- monoclinic RbAgHfTe3 (P21/m): r²SCAN+rVV10 44 component of the elastic stiffness tensor in Voigt notation 21.9 GPa, 55 component of the elastic stiffness tensor in Voigt notation 14.7 GPa, 66 component of the elastic stiffness tensor in Voigt notation 21.6 GPa, 15 component of the elastic stiffness tensor in Voigt notation 1.1 GPa, 25 component of the elastic stiffness tensor in Voigt notation -0.1 GPa, 35 component of the elastic stiffness tensor in Voigt notation 12.4 GPa
- trigonal BiI3 (P-31m): r²SCAN+rVV10 11 component of the elastic stiffness tensor in Voigt notation 26.3 GPa, 12 component of the elastic stiffness tensor in Voigt notation 8.3 GPa, 13 component of the elastic stiffness tensor in Voigt notation 4.9 GPa, 33 component of the elastic stiffness tensor in Voigt notation 17.9 GPa, 44 component of the elastic stiffness tensor in Voigt notation 4.4 GPa, 15 component of the elastic stiffness tensor in Voigt notation 1.9 GPa
- orthorhombic LaIr2Ga3 (Cmcm): r2SCAN 11 component of the elastic stiffness tensor in Voigt notation 161 GPa, 12 component of the elastic stiffness tensor in Voigt notation 115 GPa, 13 component of the elastic stiffness tensor in Voigt notation 88.5 GPa, 22 component of the elastic stiffness tensor in Voigt notation 214 GPa, 23 component of the elastic stiffness tensor in Voigt notation 86.1 GPa, 33 component of the elastic stiffness tensor in Voigt notation 288 GPa
- C14H20CoSi2 (P21): r²SCAN+rVV10 46 component of the elastic stiffness tensor in Voigt notation 0.2 GPa
- tetragonal CaSnP (P4/nmm): r²SCAN+rVV10 11 component of the elastic stiffness tensor in Voigt notation 89.7 GPa, 12 component of the elastic stiffness tensor in Voigt notation 56.7 GPa, 13 component of the elastic stiffness tensor in Voigt notation 17.5 GPa, 33 component of the elastic stiffness tensor in Voigt notation 119 GPa, 44 component of the elastic stiffness tensor in Voigt notation 26.7 GPa, 66 component of the elastic stiffness tensor in Voigt notation 51.6 GPa
- tetragonal LaPt2O4 (I41/a): r2SCAN 11 component of the elastic stiffness tensor in Voigt notation 179 GPa, 12 component of the elastic stiffness tensor in Voigt notation 139 GPa, 13 component of the elastic stiffness tensor in Voigt notation 134 GPa, 33 component of the elastic stiffness tensor in Voigt notation 311 GPa, 44 component of the elastic stiffness tensor in Voigt notation 58.8 GPa, 66 component of the elastic stiffness tensor in Voigt notation 69.8 GPa
- tetragonal Sc5RuAg4 (P4/mmm): r2SCAN 11 component of the elastic stiffness tensor in Voigt notation 152 GPa, 12 component of the elastic stiffness tensor in Voigt notation 69.2 GPa, 13 component of the elastic stiffness tensor in Voigt notation 79.4 GPa, 33 component of the elastic stiffness tensor in Voigt notation 125 GPa, 44 component of the elastic stiffness tensor in Voigt notation 45.4 GPa, 66 component of the elastic stiffness tensor in Voigt notation 38.5 GPa
- CsS3 (P-1): r²SCAN+rVV10 11 component of the elastic stiffness tensor in Voigt notation 20.2 GPa, 12 component of the elastic stiffness tensor in Voigt notation 7.4 GPa, 13 component of the elastic stiffness tensor in Voigt notation 13.9 GPa, 22 component of the elastic stiffness tensor in Voigt notation 31.7 GPa, 23 component of the elastic stiffness tensor in Voigt notation 10.6 GPa, 33 component of the elastic stiffness tensor in Voigt notation 31.9 GPa
- Cu2HfSeS2 (C2/m): r2SCAN 44 component of the elastic stiffness tensor in Voigt notation 15.2 GPa, 55 component of the elastic stiffness tensor in Voigt notation 25.5 GPa, 66 component of the elastic stiffness tensor in Voigt notation 23.0 GPa, 15 component of the elastic stiffness tensor in Voigt notation 21.2 GPa, 25 component of the elastic stiffness tensor in Voigt notation 10.9 GPa, 35 component of the elastic stiffness tensor in Voigt notation 13.3 GPa
- CoNi3Al4 (P4/mmm): r2SCAN 11 component of the elastic stiffness tensor in Voigt notation 242 GPa, 12 component of the elastic stiffness tensor in Voigt notation 142 GPa, 13 component of the elastic stiffness tensor in Voigt notation 141 GPa, 33 component of the elastic stiffness tensor in Voigt notation 261 GPa, 44 component of the elastic stiffness tensor in Voigt notation 138 GPa, 66 component of the elastic stiffness tensor in Voigt notation 140 GPa
- orthorhombic Y2GaP (Cmcm): r2SCAN 44 component of the elastic stiffness tensor in Voigt notation 45.4 GPa, 55 component of the elastic stiffness tensor in Voigt notation 80.7 GPa, 66 component of the elastic stiffness tensor in Voigt notation 45.6 GPa
- hexagonal Ta4ZnC3 (P63/mmc): r2SCAN 11 component of the elastic stiffness tensor in Voigt notation 504 GPa, 12 component of the elastic stiffness tensor in Voigt notation 146 GPa, 13 component of the elastic stiffness tensor in Voigt notation 135 GPa, 33 component of the elastic stiffness tensor in Voigt notation 378 GPa, 44 component of the elastic stiffness tensor in Voigt notation 172 GPa
- NdMo2SbO9 (C2/c): r2SCAN 46 component of the elastic stiffness tensor in Voigt notation 1.1 GPa
- monoclinic Ca2Pt3O8 (C2/m): r2SCAN 11 component of the elastic stiffness tensor in Voigt notation 174 GPa, 12 component of the elastic stiffness tensor in Voigt notation 85.6 GPa, 13 component of the elastic stiffness tensor in Voigt notation 97.3 GPa, 22 component of the elastic stiffness tensor in Voigt notation 242 GPa, 23 component of the elastic stiffness tensor in Voigt notation 108 GPa, 33 component of the elastic stiffness tensor in Voigt notation 207 GPa
- monoclinic CuNbO3 (P21/c): r2SCAN 11 component of the elastic stiffness tensor in Voigt notation 252 GPa, 12 component of the elastic stiffness tensor in Voigt notation 172 GPa, 13 component of the elastic stiffness tensor in Voigt notation 150 GPa, 22 component of the elastic stiffness tensor in Voigt notation 285 GPa, 23 component of the elastic stiffness tensor in Voigt notation 146 GPa, 33 component of the elastic stiffness tensor in Voigt notation 226 GPa
- rhombohedral TiTa(PO4)3 (R3c): r2SCAN 11 component of the elastic stiffness tensor in Voigt notation 240 GPa, 12 component of the elastic stiffness tensor in Voigt notation 115 GPa, 13 component of the elastic stiffness tensor in Voigt notation 83.4 GPa, 33 component of the elastic stiffness tensor in Voigt notation 78.5 GPa, 44 component of the elastic stiffness tensor in Voigt notation 57.7 GPa, 14 component of the elastic stiffness tensor in Voigt notation -12.1 GPa
- HfTaW (Imma): r2SCAN 11 component of the elastic stiffness tensor in Voigt notation 309 GPa, 12 component of the elastic stiffness tensor in Voigt notation 138 GPa, 13 component of the elastic stiffness tensor in Voigt notation 165 GPa, 22 component of the elastic stiffness tensor in Voigt notation 259 GPa, 23 component of the elastic stiffness tensor in Voigt notation 158 GPa, 33 component of the elastic stiffness tensor in Voigt notation 277 GPa
- tetragonal Mn3Co4Al (I4/mmm): r2SCAN 11 component of the elastic stiffness tensor in Voigt notation 397 GPa, 12 component of the elastic stiffness tensor in Voigt notation 68.4 GPa, 13 component of the elastic stiffness tensor in Voigt notation 145 GPa, 33 component of the elastic stiffness tensor in Voigt notation 308 GPa, 44 component of the elastic stiffness tensor in Voigt notation 166 GPa, 66 component of the elastic stiffness tensor in Voigt notation 84.5 GPa
- SrZn2GaAl (I4mm): r2SCAN 11 component of the elastic stiffness tensor in Voigt notation 121 GPa, 12 component of the elastic stiffness tensor in Voigt notation 11.3 GPa, 13 component of the elastic stiffness tensor in Voigt notation 41.1 GPa, 33 component of the elastic stiffness tensor in Voigt notation 103 GPa, 44 component of the elastic stiffness tensor in Voigt notation 37.4 GPa, 66 component of the elastic stiffness tensor in Voigt notation 30.9 GPa
- monoclinic Sc4FeBi (C2/c): r2SCAN 11 component of the elastic stiffness tensor in Voigt notation 117 GPa, 12 component of the elastic stiffness tensor in Voigt notation 21.7 GPa, 13 component of the elastic stiffness tensor in Voigt notation 35.2 GPa, 22 component of the elastic stiffness tensor in Voigt notation 104 GPa, 23 component of the elastic stiffness tensor in Voigt notation 44.5 GPa, 33 component of the elastic stiffness tensor in Voigt notation 106 GPa
- monoclinic SnBr4·5H2O (C2/c): r²SCAN+rVV10 44 component of the elastic stiffness tensor in Voigt notation 8.5 GPa, 55 component of the elastic stiffness tensor in Voigt notation 8.6 GPa, 66 component of the elastic stiffness tensor in Voigt notation 4.6 GPa, 15 component of the elastic stiffness tensor in Voigt notation -1.7 GPa, 25 component of the elastic stiffness tensor in Voigt notation 0.6 GPa, 35 component of the elastic stiffness tensor in Voigt notation -5.2 GPa
- Ca4Bi6O13 (Amm2): r2SCAN 44 component of the elastic stiffness tensor in Voigt notation 32.9 GPa, 55 component of the elastic stiffness tensor in Voigt notation 30.1 GPa, 66 component of the elastic stiffness tensor in Voigt notation 14.1 GPa
- triclinic AgH2As3O9 (P-1): r2SCAN 24 component of the elastic stiffness tensor in Voigt notation -1.2 GPa, 25 component of the elastic stiffness tensor in Voigt notation -12.8 GPa, 26 component of the elastic stiffness tensor in Voigt notation 0.2 GPa, 34 component of the elastic stiffness tensor in Voigt notation -6.4 GPa, 35 component of the elastic stiffness tensor in Voigt notation 7.0 GPa, 36 component of the elastic stiffness tensor in Voigt notation 0.3 GPa
- Ni5GeSi (P4/mmm): r2SCAN 11 component of the elastic stiffness tensor in Voigt notation 304 GPa, 12 component of the elastic stiffness tensor in Voigt notation 138 GPa, 13 component of the elastic stiffness tensor in Voigt notation 164 GPa, 33 component of the elastic stiffness tensor in Voigt notation 287 GPa, 44 component of the elastic stiffness tensor in Voigt notation 123 GPa, 66 component of the elastic stiffness tensor in Voigt notation 98.8 GPa
- tetragonal Sc2HfGaC (P4/mmm): r2SCAN 11 component of the elastic stiffness tensor in Voigt notation 268 GPa, 12 component of the elastic stiffness tensor in Voigt notation 36.9 GPa, 13 component of the elastic stiffness tensor in Voigt notation 45.4 GPa, 33 component of the elastic stiffness tensor in Voigt notation 326 GPa, 44 component of the elastic stiffness tensor in Voigt notation 90.6 GPa, 66 component of the elastic stiffness tensor in Voigt notation 82.1 GPa
- monoclinic Y3RuI3 (P21/m): r²SCAN+rVV10 11 component of the elastic stiffness tensor in Voigt notation 54.7 GPa, 12 component of the elastic stiffness tensor in Voigt notation 20.6 GPa, 13 component of the elastic stiffness tensor in Voigt notation 14.5 GPa, 22 component of the elastic stiffness tensor in Voigt notation 66.6 GPa, 23 component of the elastic stiffness tensor in Voigt notation 18.6 GPa, 33 component of the elastic stiffness tensor in Voigt notation 54.4 GPa
- monoclinic ordered Sc3AsTe0.5S1.5 (C2/m): r2SCAN 46 component of the elastic stiffness tensor in Voigt notation -10.4 GPa
- monoclinic ZnWO4 (C2/c): r²SCAN+rVV10 44 component of the elastic stiffness tensor in Voigt notation 31.7 GPa, 55 component of the elastic stiffness tensor in Voigt notation 68.3 GPa, 66 component of the elastic stiffness tensor in Voigt notation 30.2 GPa, 15 component of the elastic stiffness tensor in Voigt notation -6.6 GPa, 25 component of the elastic stiffness tensor in Voigt notation 5.2 GPa, 35 component of the elastic stiffness tensor in Voigt notation -13.2 GPa
- monoclinic ZnCrO3 (C2/c): r²SCAN+U 44 component of the elastic stiffness tensor in Voigt notation 91.0 GPa, 55 component of the elastic stiffness tensor in Voigt notation 44.5 GPa, 66 component of the elastic stiffness tensor in Voigt notation 30.5 GPa, 15 component of the elastic stiffness tensor in Voigt notation 13.0 GPa, 25 component of the elastic stiffness tensor in Voigt notation 27.1 GPa, 35 component of the elastic stiffness tensor in Voigt notation -10.7 GPa
- hexagonal YRh3 (P63/mmc): r2SCAN 11 component of the elastic stiffness tensor in Voigt notation 285 GPa, 12 component of the elastic stiffness tensor in Voigt notation 150 GPa, 13 component of the elastic stiffness tensor in Voigt notation 112 GPa, 33 component of the elastic stiffness tensor in Voigt notation 312 GPa, 44 component of the elastic stiffness tensor in Voigt notation 58.2 GPa
- hexagonal ErRhSn (P-62m): r2SCAN 11 component of the elastic stiffness tensor in Voigt notation 192 GPa, 12 component of the elastic stiffness tensor in Voigt notation 86.4 GPa, 13 component of the elastic stiffness tensor in Voigt notation 99.0 GPa, 33 component of the elastic stiffness tensor in Voigt notation 141 GPa, 44 component of the elastic stiffness tensor in Voigt notation 58.1 GPa
- LaMgNi2As2 (P-3m1): r2SCAN 11 component of the elastic stiffness tensor in Voigt notation 213 GPa, 12 component of the elastic stiffness tensor in Voigt notation 74.2 GPa, 13 component of the elastic stiffness tensor in Voigt notation 70.5 GPa, 33 component of the elastic stiffness tensor in Voigt notation 142 GPa, 44 component of the elastic stiffness tensor in Voigt notation 53.9 GPa, 14 component of the elastic stiffness tensor in Voigt notation 26.2 GPa